First-principles data

| Compound | Space group | Method | Magnetic moment per formula unit [μB] |
|---|---|---|---|
| Pt3Ge5 | P2_1, No. 4 | DFT-r2SCAN | 0.00 |